DFT results

## Na3HF2 (C2/m, No. 12)
DFT (PBE) results
unit-cell volume: 318.2 Å³
number of atoms in the cell: 24
volume per atom: 13.26 Å³

## Ti3CoB2 (Amm2)
DFT (PBE) results
unit-cell volume: 138.2 Å³
number of atoms in the cell: 12

## NbO2 (P63/mmc, No. 194)
r2SCAN+D3(BJ) results
unit-cell volume: 147.4 Å³
number of formula units Z: 4
volume per atom: 12.28 Å³

## rock-salt YSb (Fm-3m, No. 225)
r2SCAN+rVV10 results
unit-cell volume: 236.5 Å³
number of atoms in the cell: 8
volume per atom: 29.56 Å³

## TaVGe (P-62m)
DFT (PBEsol) results
unit-cell volume: 135.1 Å³
number of formula units Z: 3

## Cs2AgPbBrCl5 (I4)
DFT (LDA) results
unit-cell volume: 580.7 Å³
number of atoms in the cell: 20

## SrPd2Sn2 (P4/nmm)
SCAN+rVV10 results
unit-cell volume (Z = 2): 227.3 Å³

## RuCuAl2 (Cmmm, No. 65)
PET-MAD-S 1.6 (machine-learned potential) results
unit-cell volume: 417.1 Å³
number of formula units Z: 8
volume per atom: 13.03 Å³

## Nb (Cccm)
DFT (PBEsol) results
unit-cell volume: 215.4 Å³
number of atoms in the cell: 12

## Zn2SiS2 (Imm2, No. 44)
hybrid DFT (HSE06) results
unit-cell volume (20 atoms): 402.8 Å³
volume per atom: 20.14 Å³

## Dy5Lu3Ru2Sn2 (F-43m, No. 216)
DFT (r2SCAN) results
unit-cell volume: 2438 Å³
number of atoms in the cell: 96

## NbCo3 (Fmmm)
MS0 results
unit-cell volume: 198.7 Å³
number of atoms in the cell: 16
volume per atom: 12.42 Å³

## BaPt3Se4 (P4/m, No. 83)
DFT (r2SCAN) results
unit-cell volume: 185.6 Å³
number of atoms in the cell: 8

## GaAlP2 (Pmn21)
DFT (PBEsol) results
unit-cell volume: 162.3 Å³
number of formula units Z: 2

## HfVO4 (C2/m, No. 12)
r2SCAN+U results
unit-cell volume (Z = 4): 311.5 Å³

## Li2CoSe2 (Pmma, No. 51)
DFT (r2SCAN) results
unit-cell volume: 404.6 Å³
number of formula units Z: 4